Computed values

Compound & Symmetry & Functional & Result \\
\hline
Ru₄YLaP₄ & #123 & r²SCAN & highest mode slope 2.9 cm-1/GPa; highest mode Gruneisen parameter 0.92; bulk modulus 131 GPa \\
NpBa₃NaO₆ & #167 & r²SCAN & energy of formation -3.0 eV/atom \\